Crystal & Symmetry & Functional & Result \\
\hline
FeLaSi & P4/nmm, #129 & PBEsol & volume of the unit cell (6 atoms) 114.9 Å³; volume per atom 19.16 Å³ \\
MgHg2Zn3Te6 & P3m1 & PBEsol & unit cell volume 371.4 Å³; number of atoms in the cell 12 \\
PbHg2ZnS4 & I-42m & optB88-vdW & unit cell volume (16 atoms) 419.4 Å³ \\
CaY2Co & R3m & r2SCAN & unit cell volume (hexagonal axes, 12 atoms) 360.5 Å³ \\
HgF$_{2}$·H$_{2}$O & P-1, #2 & r2SCAN+rVV10 & volume of the conventional unit cell (Z = 2) 122.4 Å³ \\
Ca$_{3}$Pt$_{4}$Sc & P4/mmm, #123 & SevenNet-0 (machine-learned potential) & conventional cell volume (8 atoms) 165.2 Å³ \\
Al$_{2}$Ga$_{4}$N$_{5}$P & P3m1, #156 & PBE & unit cell volume (12 atoms) 151.7 Å³ \\
PbSSe$_{3}$Zn$_{3}$ & Pmm2, #25 & PET-OMAD-S (machine-learned potential) & cell volume (8 atoms) 197.1 Å³ \\